Ni4Pd2PtMn in P4mm, no. 99 / DFT-PBEsol / unit cell volume 98.81 Å³ / number of formula units Z 1 / volume per atom 12.35 Å³
TlGeS3 in P-31m, no. 162 / PBEsol+D3(BJ) / volume of the conventional unit cell (10 atoms) 218.7 Å³
SbGa3Se4Te2 in Cm, no. 8 / DFT-PBEsol / cell volume V 566.1 Å³ / number of formula units Z 2
Zn3Au2Rh in P4/mmm, no. 123 / MACE-MPA-0 (machine-learned potential) / unit-cell volume (6 atoms) 92.13 Å³
Zn2CdCoO4 in Pm, no. 6 / MACE-MPA-0 (machine-learned potential) / unit cell volume 107.1 Å³ / number of formula units Z 1
Co2Y3Si3 in C2/m, no. 12 / DFT-PBEsol / volume of the conventional unit cell 292.3 Å³ / number of formula units Z 2
ZnLiP in F-43m, no. 216 / BLYP / unit cell volume 200.9 Å³ / number of formula units Z 4
Au4MnTi in Cmmm, no. 65 / DFT (r2SCAN) / conventional cell volume (Z = 2) 202.1 Å³ / volume per atom 16.84 Å³
K2ZnO2 in Ibam / hybrid DFT (HSE06) / unit cell volume 338.8 Å³ / number of atoms in the cell 20 / volume per atom 16.94 Å³
Fe3W in P4/mmm, no. 123 / BEEF-vdW / cell volume (Z = 1) 50.63 Å³
IrYH6 in R-3m, no. 166 / DFT-PBEsol / volume of the unit cell (hexagonal axes, Z = 3) 192.7 Å³
Ag3Cd2F7 in Cmc21 / r²SCAN+rVV10 / conventional cell volume 694.1 Å³ / number of formula units Z 4 / volume per atom 14.46 Å³
Cu3TlSeS in C2/m, no. 12 / DFT-PBEsol / cell volume V 433.8 Å³ / number of formula units Z 4
Fr2SiB4O9 in C2, no. 5 / DFT (r2SCAN) / unit cell volume 468.8 Å³ / number of formula units Z 2
Mg3Sb2 in Pn-3m / SevenNet-l3i5 (machine-learned potential) / unit cell volume (Z = 2) 299.3 Å³
C5H7N11O6 in P-1, no. 2 / r²SCAN+rVV10 / unit cell volume (58 atoms) 551.0 Å³
MnSc2Si in Amm2, no. 38 / DFT (r2SCAN) / unit cell volume 150.6 Å³ / number of atoms in the cell 8
Mn2Co4Al3In3 in I4/mmm / hybrid DFT (HSE06) (remark: doubtful) / volume of the unit cell 370.9 Å³ / number of formula units Z 2
IrMnTe in F-43m, no. 216 / DFT (LDA) / unit cell volume (Z = 4) 222.4 Å³ / volume per atom 18.54 Å³
BiSc2SbTe6 in Cm, no. 8 / rVV10 / volume of the unit cell (Z = 2) 654.2 Å³ / volume per atom 32.71 Å³
GaPt3La2Si4 in Ibam, no. 72 / DFT (r2SCAN) / unit cell volume (40 atoms) 734.0 Å³
Ti2BN in P-3m1 / DFT (r2SCAN) / cell volume V (Z = 2) 82.16 Å³
In2Ni2Y in P4/nmm, no. 129 / DFT (r2SCAN) / cell volume (10 atoms) 192.9 Å³ / volume per atom 19.29 Å³
Cu2LiNaSe2 in Immm, no. 71 / DFT-PBEsol / conventional cell volume (24 atoms) 599.3 Å³
SbO2F in P21/c, no. 14 / DFT-PBEsol / unit-cell volume 214.4 Å³ / number of atoms in the cell 16
Ni4TiHf2Ge4 in Immm, no. 71 / DFT (r2SCAN) / volume of the unit cell (Z = 2) 316.7 Å³
In2CuPtLa in P4/nmm, no. 129 / DFT (r2SCAN) / unit cell volume (10 atoms) 222.5 Å³
ZrSSe in P3m1, no. 156 / MACE-MPA-0+D3(BJ) (machine-learned potential) / volume of the unit cell 70.06 Å³ / number of formula units Z 1
MoZnBa2O6 in Fm-3m, no. 225 / DFT (r2SCAN) / volume of the conventional unit cell (40 atoms) 533.6 Å³
AgAlP2S6 in Pbca / HSE06+D3 / cell volume V 1729 Å³ / number of atoms in the cell 80 / volume per atom 21.61 Å³
CrV3Se8 in P-3m1, no. 164 / rVV10 (remark: doubtful) / unit cell volume (12 atoms) 250.0 Å³ / volume per atom 20.84 Å³
PtMg2Si2 in P4/mbm, no. 127 / DFT (r2SCAN) / cell volume 167.2 Å³ / number of atoms in the cell 10 / volume per atom 16.72 Å³